Simulation summary

Formula & Symmetry & Functional & Result \\
\hline
Ni$_3$Ir & Pmm2, no. 25 & SevenNet-0 (machine-learned potential) & unit-cell volume 47.58 Å³; number of atoms in the cell 4 \\
fluorite-type Al2Cu & Fm-3m & MACE-MPA-0 (machine-learned potential) & volume of the unit cell 193.8 Å³; number of atoms in the cell 12 \\
Mg$_2$Cr$_2$S$_5$ & C2/m, no. 12 & r2SCAN+rVV10 & cell volume (Z = 16) 2614 Å³ \\
Ta$_4$Cr & R-3m, no. 166 & PET-OMAD-S (machine-learned potential) & cell volume (hexagonal axes, 15 atoms) 245.8 Å³ \\